Computed values

crystal  symmetry  system  functional  cubic forces at classical thermal displacements percent of harmonic  four phonon percent of heat carrying phonons scattering  tunnelling percent of conductivity
Fe(SeO$_4$)F  P$\bar{1}$  600 K  r2SCAN+U  22  29  29
AgAlSiTe$_4$  I$\bar{4}$  300 K  r2SCAN+rVV10  19  11  2
germanium monoxide  P2$_1$2$_1$2$_1$  300 K  DFT-r2SCAN  18  6  9
SiSeS  P2$_1$/c  300 K  r2SCAN+rVV10  16  14  2
BaNi(SeO$_4$)$_2$  R$\bar{3}$  600 K  r2SCAN+U  22  17  26
half-Heusler LiCdSb  -  300 K  r2SCAN+rVV10  27  17  2
Ta$_4$AlC$_3$  P6$_3$/mmc  300 K  DFT-r2SCAN  12  11  0.00
Ba$_3$SeS$_2$  Immm  300 K  r2SCAN+rVV10  19  8  2
M'-yttrium tantalate  -  300 K  DFT-r2SCAN  14  4  5
Rb$_2$Al$_2$Sb$_3$  C2/m  300 K  r2SCAN+rVV10  24  14  21
Cu$_3$TaTeS$_3$  R3m  600 K  DFT-r2SCAN  27  17  4
Li8SiO6  P63cm  at 600 K  DFT-r2SCAN  27  8  27